Computed values

GGA-PBEsol run on PtFe₇ in Pmmm (remark: another spin order may be lower) finished: net moment = 18.10 μB/formula unit